Calculated properties

crystal	symmetry	case	theory	remark	photon energy at which absorption reaches 1 per μm [eV]
SbSBr	Pnma	-	r2SCAN+rVV10 with independent particles and r2SCAN+rVV10's gap, where absorption reaches 1 per μm	by direct transitions alone, 0.22 eV above the indirect gap	2.18
BaNb<sub>2</sub>WSe<sub>6</sub>	P-62m	-	r2SCAN+rVV10 with independent particles and r2SCAN+rVV10's gap, where absorption reaches 1 per μm	by direct transitions alone, 0.05 eV above the indirect gap	1.28
Cs<sub>2</sub>Li<sub>2</sub>HfTe<sub>4</sub>	C222	gap: HSE06, wavelength: 589, thickness: 500	r2SCAN+rVV10 with independent particles and HSE06's gap, where absorption reaches 1 per μm	by direct transitions alone, 0.59 eV above the indirect gap	3.09
SnF<sub>2</sub>	P4/nmm	-	r2SCAN with independent particles and HSE06's gap, where absorption reaches 1 per μm	by direct transitions alone, 0.85 eV above the indirect gap	4.46